Task: estimate the DFT-r2SCAN result for LaNiRhSbAs (P4/nmm).
Answer: electrons per atom (filled shells, La 5d) 2.3, band centre from the Fermi level (filled shells, La 5d) -3.03 eV, electrons per atom (filled shells, La 4f) 0.2, band centre from the Fermi level (filled shells, La 4f) -2.06 eV, electrons per atom (filled shells, Ni 3d) 8.9 and band centre from the Fermi level (filled shells, Ni 3d) -2.26 eV